First-principles data

At the r²SCAN level, Pd₄Au₂Sn [P1, no. 1] shows a DOS at E_F of 0.32 per eV per atom.
According to r²SCAN, FeCoSi₂ [P2₁, no. 4] has a bulk modulus K of 234 GPa.
At the PBE0 level, Al on Zr's site next to interstitial H in monoclinic ZrO2 [P21/c] (remark: the host may rearrange around Al_Zr–H_i(+2); the host may rearrange around Al_Zr(+1)) shows a binding energy (positive = bound) for Al_Zr (q = +1) + Hᵢ (q = +1) -> (Al_Zr-Hᵢ) (q = +2) of 0.09 eV.
At the r²SCAN level, Sr₄Zn₂AlSi₅ [P-6m2, no. 187] shows a volume of 24 Å³ per atom.